Simulation summary

r²SCAN shifted to the HSE06 gap gives K2Na2ThO4 in C2/m, No. 12 a long-wavelength refractive index of 1.70, a high-frequency dielectric constant of 2.90, a refractive index at 589 nm of 1.74, a birefringence in the long-wavelength limit of 0.075, a birefringence at 589 nm of 0.093 and an Abbe value of 25. r²SCAN+rVV10 shifted to the HSE06 gap predicts that CdC5ONH5Cl2 in C2/c, No. 15 has a long-wavelength refractive index of 1.79, a high-frequency dielectric constant of 3.19, a refractive index at 589 nm of 1.83, a birefringence in the long-wavelength limit of 0.273, a birefringence at 589 nm of 0.312 and an Abbe value of 27. r²SCAN shifted to the HSE06 gap gives YTaON2 in Pnma a long-wavelength refractive index of 2.85, a high-frequency dielectric constant of 8.11, a refractive index at 589 nm of 3.29, a birefringence in the long-wavelength limit of 0.580, a birefringence at 589 nm of 1.206 and a lowest photon energy with direct absorption coefficient α_dir ≥ 1 μm⁻¹ of 2.13 eV. r²SCAN+U shifted to the HSE06 gap predicts that KBaVF6 in P3m1, No. 156 has a long-wavelength refractive index of 1.54, a high-frequency dielectric constant of 2.37, a refractive index at 589 nm of 1.55, a birefringence in the long-wavelength limit of 0.023, a birefringence at 589 nm of 0.024 and an Abbe value of 80. r²SCAN shifted to the HSE06 gap gives Ta2Ir2InSb in I-42d, No. 122 a long-wavelength refractive index of 3.97, a high-frequency dielectric constant of 15.8, a refractive index at 589 nm of 4.95, a birefringence in the long-wavelength limit of 0.007, a birefringence at 589 nm of 0.009 and a lowest photon energy with direct absorption coefficient α_dir ≥ 1 μm⁻¹ of 1.81 eV. r²SCAN shifted to the HSE06 gap predicts that SrCu2CdF8 in I-4, No. 82 has a long-wavelength refractive index of 1.51, a high-frequency dielectric constant of 2.29, a refractive index at 589 nm of 1.52, a birefringence in the long-wavelength limit of 0.049, a birefringence at 589 nm of 0.053 and an Abbe value of 69. r²SCAN+rVV10 shifted to the HSE06 gap predicts that NiZrSnS3 in P21/m, No. 11 has a long-wavelength refractive index of 3.59, a high-frequency dielectric constant of 12.9, a refractive index at 589 nm of 4.44, a birefringence in the long-wavelength limit of 0.536, a birefringence at 589 nm of 1.539 and a lowest photon energy with direct absorption coefficient α_dir ≥ 1 μm⁻¹ of 1.14 eV. r²SCAN+U+rVV10 shifted to the HSE06 gap gives ZrVCl6 in P-31c a long-wavelength refractive index of 1.95, a high-frequency dielectric constant of 3.82, a refractive index at 589 nm of 2.05, a birefringence in the long-wavelength limit of 0.081, a birefringence at 589 nm of 0.136 and a lowest photon energy with direct absorption coefficient α_dir ≥ 1 μm⁻¹ of 2.78 eV. r²SCAN shifted to the HSE06 gap with spin–orbit coupling gives PbH3SBr3 in Cm, No. 8 a long-wavelength refractive index of 2.13, a high-frequency dielectric constant of 4.55, a refractive index at 589 nm of 2.26, a birefringence in the long-wavelength limit of 0.089, a birefringence at 589 nm of 0.141 and an Abbe value of 10. r²SCAN+rVV10 shifted to the HSE06 gap gives C7H3CdNO4 in P21/c a long-wavelength refractive index of 1.82, a high-frequency dielectric constant of 3.31, a refractive index at 589 nm of 1.86, a birefringence in the long-wavelength limit of 0.280, a birefringence at 589 nm of 0.310 and an Abbe value of 26. r²SCAN+U+rVV10 shifted to the HSE06 gap gives YMnInBr6 in P-31c, No. 163 a long-wavelength refractive index of 1.97, a high-frequency dielectric constant of 3.88, a refractive index at 589 nm of 2.05, a birefringence in the long-wavelength limit of 0.001, a birefringence at 589 nm of 0.004 and an Abbe value of 17. r²SCAN+U shifted to the HSE06 gap predicts that SrMoO3 in P-1, No. 2 has a long-wavelength refractive index of 2.61, a high-frequency dielectric constant of 6.83, a birefringence in the long-wavelength limit of 0.679, a birefringence at 589 nm of 0.961, a lowest photon energy with direct absorption coefficient α_dir ≥ 1 μm⁻¹ of 1.68 eV and a calculated absorption onset relative to the band gap of 0.54 eV.